First-principles data

[r2SCAN+rVV10] C₁₈H₃₂MnN₂O₈P₂ in P1̄: local magnetic moment on Mn = 4.18 μB
[DFT-r2SCAN] K2Pd3Tl in R-3m: 3p-projected electron count per K site in the occupied bands = 6.0, K 3p-band center vs. EF (occupied states) = -14.68 eV, 4d-projected electron count per Pd site in the occupied bands = 9.5, Pd 4d-band center vs. EF (occupied states) = -2.21 eV, 6s-projected electron count per Tl site in the occupied bands = 1.5, Tl 6s-band center vs. EF (occupied states) = -7.15 eV
[HSE12] LaAuSO2 in P21, -3.6% biaxial strain in the (001) plane: calculated band gap = 2.61 eV
[DFT-PBEsol] BeSe₂ in Pa3̄: volume per atom = 16.8 Å3/atom
[DFT-r2SCAN] bismuth tetroxide in I4/m: EFG tensor eigenvalue Vzz for Bi = 16.8 ×10²¹ V/m², asymmetry parameter of the electric field gradient at Bi = 0.08, magnitude of the Bi quadrupole coupling constant = 172 MHz, highest ν_NQR(Bi) = 28.6 MHz
[rVV10] C₁₆H₄I₄Sb₄ in P1̄, under 1.5 GPa: calculated band gap = 0.00 eV
[PET-OMat-S (machine-learned potential)] MoSi₂V₂ in P4/mbm, lattice fixed to that of Ta₂MoSi₂: Voigt–Reuss–Hill shear modulus = 67.15 GPa, Young's modulus (Voigt–Reuss–Hill average) = 166.8 GPa, stiffness matrix element C11 = 229.1 GPa, stiffness matrix element C12 = 93.67 GPa, stiffness matrix element C13 = 62.99 GPa, stiffness matrix element C33 = 127.0 GPa
[DFT-PBEsol] AtCu in F4̄3m (remark: without LO-TO splitting): highest Γ-point phonon frequency = 129 cm⁻¹
[DFT-r2SCAN] CoFe₃Nb₂ in P6₃/mmc, (112̄1)-oriented surface: specific surface energy = 2.78 J/m2
[DFT-r2SCAN] lutetium oxyfluoride in P2₁/c: theoretical density = 8.74 g/cm^3, energy relative to competing phases = -21 meV atom⁻¹, atomisation energy per atom = 6.83 eV/atom
[r2SCAN+U+rVV10] Tl3CoBr5 in I4/mcm: antiferromagnetic transition temperature = 4.5 K, T_ord (mean field) = 6.4 K, ΘCW = -6.4 K, width of the magnon spectrum = 1.1 meV, highest magnon speed = 0.65 km/s
[r2SCAN+U] F₉NpRb₅ in Cmc2₁: local magnetic moment on Np = 2.62 μB
[HLE17] AlB₄P₄Sb in I4̄: harmonic average of the effective mass of holes over crystal directions = 0.427 m0
[r2SCAN + spin-orbit coupling] BaMoO₆Pa in P3̄1c: spin magnetization = 0.08 T
[DFT-r2SCAN] CGeTi₃ in Cmcm, (130)-oriented surface, terminated by Ge over 3 Ti: outward displacement of the outermost Ge atoms relative to the slab centre = 0.12 Å
[DFT-HSE06] Be₂C₂Si in P6₃mc: calculated minimum vertical gap between the valence and conduction bands = 2.84 eV